With HSE06+SOC, we obtain for the Al0.1875In0.8125P–GaAs heterointerface, coherently strained to (001)-oriented GaAs an Ec(GaAs) - Ec(In0.8125Al0.1875P) of -0.103 eV, an Ev(In0.8125Al0.1875P) - Ev(GaAs) of -0.467 eV, a calculated band gap Eg of Al0.1875In0.8125P of 1.874 eV and a calculated band gap Eg of GaAs of 1.304 eV.
Calculations on the Al0.625In0.375As–Al0.0625In0.9375As heterointerface, coherently strained to (001)-oriented GaP0.375Sb0.625 with HSE06+SOC yield an Ec(In0.9375Al0.0625As) - Ec(In0.375Al0.625As) of -0.789 eV, an Ev(In0.375Al0.625As) - Ev(In0.9375Al0.0625As) of -0.410 eV, a calculated band gap Eg of Al0.625In0.375As of 1.67 eV and a calculated band gap Eg of Al0.0625In0.9375As of 0.468 eV.
With HSE06+SOC, we obtain for the Zn0.25Mg0.75S0.125Se0.875–MgTe0.0625S0.9375 heterointerface, coherently strained to (001)-oriented GaAs an Ec(MgS0.9375Te0.0625) - Ec(Zn0.25Mg0.75S0.125Se0.875) of 0.261 eV, an Ev(Zn0.25Mg0.75S0.125Se0.875) - Ev(MgS0.9375Te0.0625) of 0.185 eV, a calculated band gap Eg of Zn0.25Mg0.75S0.125Se0.875 of 3.186 eV and a calculated band gap Eg of MgTe0.0625S0.9375 of 3.631 eV.
Calculations on the Ga0.0625In0.9375As–In0.3125Al0.6875As0.375Sb0.625 heterointerface, coherently strained to (001)-oriented InP with HSE06+SOC yield an Ec(In0.3125Al0.6875As0.375Sb0.625) - Ec(In0.9375Ga0.0625As) of 1.16 eV, a calculated band gap Eg of Ga0.0625In0.9375As of 0.346 eV and a calculated band gap Eg of In0.3125Al0.6875As0.375Sb0.625 of 1.17 eV.
Calculations on the Ge–Ge0.03125Si0.96875 heterointerface, coherently strained to (001)-oriented Si0.4375Ge0.5625 with HSE06+SOC yield an Ec(Si0.96875Ge0.03125) - Ec(Ge) of -0.668 eV, an Ev(Ge) - Ev(Si0.96875Ge0.03125) of 0.737 eV, a calculated band gap Eg of Ge of 0.688 eV and a calculated band gap Eg of Ge0.03125Si0.96875 of 0.757 eV.
With HSE06+SOC, we obtain for the AlSb–ZnTe heterointerface, coherently strained to (110)-oriented Hg0.25Cd0.75Se (remark: this method failed a lab check: barrier for electrons) an Ec(ZnTe) - Ec(AlSb) of 0.017 eV.
Calculations on the Ge0.875Si0.125–Si0.59375Ge0.28125Sn0.125 heterointerface, coherently strained to (001)-oriented Si0.03125Ge0.96875 with HSE06+SOC yield an Ec(Si0.59375Ge0.28125Sn0.125) - Ec(Si0.125Ge0.875) of -0.265 eV, an Ev(Si0.125Ge0.875) - Ev(Si0.59375Ge0.28125Sn0.125) of 0.218 eV, a calculated band gap Eg of Ge0.875Si0.125 of 0.824 eV and a calculated band gap Eg of Si0.59375Ge0.28125Sn0.125 of 0.777 eV.
Calculations on the Ga0.1875Al0.8125P–Al0.875In0.125P heterointerface, coherently strained to (110)-oriented GaP with HSE06+SOC yield an Ec(In0.125Al0.875P) - Ec(Al0.8125Ga0.1875P) of -0.109 eV, an Ev(Al0.8125Ga0.1875P) - Ev(In0.125Al0.875P) of -0.0735 eV, a calculated band gap Eg of Ga0.1875Al0.8125P of 2.20 eV and a calculated band gap Eg of Al0.875In0.125P of 2.01 eV.